Simulation summary

V5F12 in P2 by r2SCAN+U (remark: the magnetic order is undecided) => magnetic moment 0.00 μB per formula unit
Ba2SiO4 in Cmcm by DFT (r2SCAN) => magnetic moment 0.00 μB per formula unit
Co4N in Pm-3m by DFT (r2SCAN) => magnetic moment 6.74 μB per formula unit
SrMnIrAs2 in F222 by DFT (LDA) => magnetic moment 0.00 μB per formula unit
YC3N5 in Cm by r2SCAN+rVV10 => magnetic moment 0.00 μB per formula unit
CaLiGe2 in Pnma by DFT (r2SCAN) => magnetic moment 0.00 μB per formula unit
Cu2F in R-3m by optB86b-vdW => magnetic moment 0.00 μB per formula unit
eta-Fe3Mo3N in Fd-3m by DFT (r2SCAN) => magnetic moment 8.45 μB per formula unit